Simulation summary

crystal; space group; functional; bulk modulus B [GPa]; measured
Mg₃Cu₂; P3̄m1, #164; PET-MAD-S 1.6 (machine-learned potential); 57; -
Sc₂RuGa₈; P4/mmm, #123; r2SCAN; 95; -
Ca₃PtSn₃Ge₂; P6̄2m, #189; r2SCAN; 62; -
CaZnTaN₃; Cc, #9; r2SCAN; 126; -
C18H30CoN8O10; P-1; r2SCAN+rVV10; 19; -
Zr₂Co₆B; Fm3̄m, #225; r2SCAN; 210; -
Ga₃NSbAs; Cc, #9; PET-OMAD-S (machine-learned potential); 76; -
face-centered cubic Pd; -; PBEsol, Reuss's bound at 300 K, on the crystal relaxed again in that; 193; bulk modulus 187 GPa (fcc, 298 K, annealed)
AcAsO; Cmcm; r2SCAN; 69; -
Pb2CdO2Cl2; C2/m; r2SCAN+rVV10; 36; -
Sc₃Ag₄Si₄; Immm, #71; r2SCAN; 89; -
calcium ferrite-type SrSc₂O₄; -; r2SCAN; 155; -
LiCaMgFeO₄; P2₁/m, #11; r2SCAN+U+rVV10; 104; -
MoAlP; I4mm, #107; r2SCAN; 178; -
BaPdSnSb; Cmcm, #63; r2SCAN+rVV10; 61; -
Hf₂ZrTiN₄; Pmmm, #47; HSE12s; 292; -
CaZn₄Ge₂; P2/m, #10; r2SCAN; 72; -
ScHfIrPd; F-43m; r2SCAN; 171; -
L21 Co₂NbGa; -; r2SCAN; 206; -
Ba₂AgZnSn₂; P6̄m2, #187; r2SCAN; 40; -
ZrHfPt; P4/nmm, #129; PET-OMat-S (machine-learned potential); 144; -
ScCu3Al2; P63/mmc; r2SCAN; 118; -
Ti₃GaAl₂; P4/mmm, #123; r2SCAN; 124; -
LaIr2GaP; P4/nmm; r2SCAN; 171; -
zircon-type BiVO₄; -; r2SCANh; 128; BiVO4 (C2/c): bulk modulus 150 GPa
C₁₂H₈Br₂CoN₄; P1̄, #2; r2SCAN+rVV10; 13; -
Pb₃SiO; Pm3̄m, #221; MACE-MPA-0 (machine-learned potential); 74; -
LiLa2TaO6; P21/c; r2SCAN; 103; -
CuSiAsS; R3m; r2SCAN; 84; -
Ti₃Te₂Se₂; C2/m, #12; r2SCAN; 53; -
Mn₆O₅F₇; C2, #5; r2SCAN+U; 123; -
Bi₂MnPtO₈; Cmmm, #65; r2SCAN; 175; -